1. ZnGeP in No. 12: DFT (r2SCAN) conventional cell volume (12 atoms) 234.0 Å³
2. Mg2CaBN3 in No. 194: MACE-MPA-0 (machine-learned potential) conventional cell volume (14 atoms) 202.8 Å³
3. Sc2AsSe in P63/mmc: r2SCAN+rVV10 conventional cell volume 163.3 Å³, number of formula units Z 2
4. KNaGa2BiSb7 in No. 31: DFT (r2SCAN) conventional cell volume 783.4 Å³, number of formula units Z 2
5. V6CoGa in No. 115: DFT (r2SCAN) conventional cell volume (16 atoms) 205.3 Å³, volume per atom 12.83 Å³
6. 2H-CuAlO2 in No. 194: DFT (PBE) conventional cell volume 82.19 Å³, number of formula units Z 2
7. YCu2Ga3 in No. 191: DFT (PBEsol) conventional cell volume (6 atoms) 95.31 Å³
8. MgZnSSe in No. 160: DFT (r2SCAN) conventional cell volume (hexagonal axes, 12 atoms) 272.1 Å³